formula	space group	method	result
SrHg2	P6/mmm, #191	r2SCAN	energy above the convex hull 0.0 meV/atom; cohesive energy per atom 1.47 eV per atom; density of states at the Fermi level 0.54 per eV per atom; band-structure Sommerfeld coefficient γ_band 3.81 mJ/(mol K²); ρ 9.45 g/cm3; formation enthalpy with spin-orbit coupling -0.623 eV per atom
La2Pd3Ge	Fmmm, #69	r2SCAN	energy above the convex hull 73 meV/atom; cohesive energy per atom 4.88 eV per atom; density of states at the Fermi level 0.70 per eV per atom; band-structure Sommerfeld coefficient γ_band 9.84 mJ/(mol K²); ρ 8.12 g/cm3
Y2B5	C2/c, #15	r2SCAN	energy above the convex hull 11 meV/atom; cohesive energy per atom 6.26 eV per atom; density of states at the Fermi level 0.19 per eV per atom; band-structure Sommerfeld coefficient γ_band 3.08 mJ/(mol K²); ρ 4.37 g/cm3
BaPdCuGe2	I-4m2, #119	r2SCAN	energy above the convex hull 51 meV/atom; cohesive energy per atom 4.06 eV per atom; density of states at the Fermi level 0.56 per eV per atom; band-structure Sommerfeld coefficient γ_band 6.65 mJ/(mol K²); ρ 7.06 g/cm3